Cu6CaO8 (Fm-3m) was studied in r2SCAN meta-GGA, where its average QTAIM atomic volume of Ca equals 10.0 Å^3, its average QTAIM atomic volume of Cu equals 13.9 Å^3 and its average QTAIM atomic volume of O equals 11.8 Å^3. Within r2SCAN meta-GGA, NaCu2Se2O10H2 (C2/m) is found to have a Na rms displacement from equilibrium along a, ⟨u_a²⟩^(1/2), at 298 K of 0.194 Å, an RMS atomic displacement (Na, b axis, 298 K) of 0.149 Å, a 298 K rms displacement ⟨u_c²⟩^(1/2) of sodium atoms of 0.174 Å, a Cu rms displacement from equilibrium along a, ⟨u_a²⟩^(1/2), at 298 K of 0.101 Å, an RMS atomic displacement (Cu, b axis, 298 K) of 0.089 Å and a 298 K rms displacement ⟨u_c²⟩^(1/2) of copper atoms of 0.117 Å. Within r2SCAN+rVV10 with HSE06 band edges, an arsenic-on-tellurium antisite in monoclinic As2Te3 (site 4i at 0.28 0 0.34, in the growth that favours it most) is found to have a formation energy in the +1 charge state with the Fermi level at the valence band maximum of 0.92 eV, a formation energy in the 0 charge state with the Fermi level at the valence band maximum of 0.79 eV and a formation energy in the -1 charge state with the Fermi level at the valence band maximum of 0.79 eV. TeSe5 (C2) was studied in HSE06 hybrid DFT, where its theoretical minimum direct band gap equals 1.49 eV. YCa2SbO6 (R-3) was studied in r2SCAN with spin–orbit coupling, where its valence-band spin splitting equals 0.00 meV, its spin-splitting coefficient αVB equals 0.00 eV Å, its spin-orbit-induced spin splitting in the conduction band equals 0.00 meV and its spin-splitting strength α in the conduction band equals 0.00 eV Å. Ga8ZnAu2 (C2/m) was studied in r2SCAN meta-GGA, where its Im ε_inter at ħω = 0.5 eV equals 127, its Im ε_inter at ħω = 0.75 eV equals 82, its Im ε_inter at ħω = 1 eV equals 62, its Im ε_inter at ħω = 1.25 eV equals 54, its Im ε_inter at ħω = 1.5 eV equals 46 and its Im ε_inter at ħω = 2 eV equals 33. WNi2ZnO6 (R3) was studied in r2SCAN+U, where its cell volume per atom equals 10.6 Å³ per atom. SnPdS4 (P2/m) was studied in r2SCAN+rVV10, where its hole density-of-states effective mass equals 4.6 m0, its Nv at 300 K equals 2.4e+20 cm^-3 and its energy separation between the two highest valence bands equals 0.04 eV. Cu3AsS4 (P-43m) (at 0.5 GPa) was studied in DFT (PBEsol), where its lowest zone-centre optic mode frequency (negative when imaginary) equals 79.92 cm^-1. Within r2SCAN meta-GGA, Al2Ga3Sr3 (Cmcm) is found to have an elastic stiffness C11 of 82.1 GPa, an elastic stiffness C12 of 32.0 GPa, an elastic stiffness C13 of 23.7 GPa, an elastic stiffness C22 of 73.2 GPa, an elastic stiffness C23 of 16.1 GPa and an elastic stiffness C33 of 88.0 GPa. Within r2SCAN meta-GGA, Ir3MnY2Ge4 (P-4m2) is found to have an enthalpy of formation of -0.76 eV per atom. Within r2SCAN meta-GGA, Ti2AlKO6 (C2/c) is found to have an electron effective mass of 5.80 m0.